When BiOCl (P4/nmm) is measured, the band gap is 3.2 eV (indirect). With r²SCAN0, we obtain for tetragonal BiOCl (space group P4/nmm) a calculated band gap of 4.54 eV.